DFT results

HfCrCo (Amm2), Mn substituting for Co (next to 2 Co, 4 Cr and 6 Hf), 1 in 12 by r²SCAN => energy of substitution 0.4 eV
B2 CoFe (Pm-3m), silicon dopant on an iron site (Si_{Fe}), on 1 of 16 sublattice sites by PBEsol => energy of substitution -1.4 eV
Mo3Ir (Pm-3n), scandium dopant on an iridium site (Sc_{Ir}), on 1 of 8 sublattice sites by PBEsol => energy of substitution 1.0 eV
anti-CdI2-type Ti2O (P-3m1), W substituting for Ti, 1 in 18 by r²SCAN => energy of substitution 2.6 eV
ordered Zr0.5Ti0.5NbN2 (P3m1), phosphorus dopant on a nitrogen site (P_{N}) (next to 3 Nb and 3 Ti), on 1 of 16 sublattice sites by HSE06 => energy of substitution 3.2 eV
triclinic BiNbO4, scandium dopant on a niobium site (Sc_{Nb}) (site 1 of 2), on 1 of 4 sublattice sites by r²SCAN (remark: doubtful) => energy of substitution 1.7 eV
Sc2AgAl2 (P4/mbm), gold dopant on a silver site (Au_{Ag}), on 1 of 6 sublattice sites by MS0 (remark: doubtful: it includes the strain energy of another functional's geometry) => energy of substitution -1.2 eV
ScAu2Al (Fm-3m), Cd substituting for Al, 1 in 8 by r²SCAN => energy of substitution 0.3 eV
TaRu6Al5 (C2/m), gold dopant on a ruthenium site (Au_{Ru}) (next to 7 Al, 6 Ru and 1 Ta), on 1 of 18 sublattice sites by BEEF-vdW (remark: doubtful: it includes the strain energy of another functional's geometry) => energy of substitution 0.3 eV
fergusonite YNbO4 (C2/c), V substituting for Y, 1 in 8 by HSE06 => energy of substitution 4.4 eV
AgCu4Zn8 (C2/m), gold dopant on a zinc site (Au_{Zn}) (12-fold site), on 1 of 16 sublattice sites by r²SCAN => energy of substitution -0.1 eV
La3Ir7Pd2 (C2/m), silver dopant on an iridium site (Ag_{Ir}) (6-fold site), on 1 of 21 sublattice sites by r²SCAN => energy of substitution 0.8 eV
In3P2As (P1), sulfur dopant on a phosphorus site (S_{P}) (site 1 of 3), on 1 of 12 sublattice sites by SevenNet-0 (machine-learned potential) => energy of substitution -0.5 eV
FePt2Ni (P4/mmm), Ge substituting for Fe, 1 in 8 by PBEsol => energy of substitution -0.5 eV
ordered Cd0.25Zn0.75Se (Amm2), bromine dopant on a selenium site (Br_{Se}) (next to 2 Cd and 2 Zn), on 1 of 16 sublattice sites by LDA (remark: doubtful: it includes the strain energy of another functional's geometry) => energy of substitution 0.7 eV
zinc-blende ZnSe (F-43m), B substituting for Zn, 1 in 16 by HSE06 (remark: doubtful: it includes the strain energy of another functional's geometry) => energy of substitution 4.3 eV
Zn2SiO4-V (Imma), lead dopant on a zinc site (Pb_{Zn}) (site 3 of 3), on 1 of 8 sublattice sites by r2SCAN+rVV10 => energy of substitution 2.9 eV
Mg3HgZn2Te6 (P3m1), Tl substituting for Hg, 1 in 4 by SevenNet-0 (machine-learned potential) => energy of substitution 0.0 eV
A15 Nb3Ir, strontium dopant on a niobium site (Sr_{Nb}), on 1 of 24 sublattice sites by r²SCAN => energy of substitution 4.3 eV
CrTa2NbC4 (R3m), Zr substituting for Nb, 1 in 4 by r²SCAN => energy of substitution -0.8 eV
Zr2Pt2GaBi (I-42d), Si substituting for Ga, 1 in 4 by vdW-DF-C09 (remark: doubtful: it includes the strain energy of another functional's geometry) => energy of substitution 0.5 eV
La3Sc2Ge3 (P63/mcm), Lu substituting for Sc, 1 in 8 by HSE06 (remark: doubtful: it includes the strain energy of another functional's geometry) => energy of substitution -0.1 eV
LaYP2 (P4/mmm), gadolinium dopant on an yttrium site (Gd_{Y}), on 1 of 8 sublattice sites by MACE-MPA-0 (machine-learned potential) => energy of substitution 0.0 eV
Ni5As (C2/m), antimony dopant on an arsenic site (Sb_{As}), on 1 of 6 sublattice sites by LDA (remark: doubtful: it includes the strain energy of another functional's geometry) => energy of substitution 0.6 eV
HfAt4 (P-1), V substituting for Hf, 1 in 6 by r2SCAN+D3(BJ)-ATM (remark: doubtful: it includes the strain energy of another functional's geometry) => energy of substitution 2.5 eV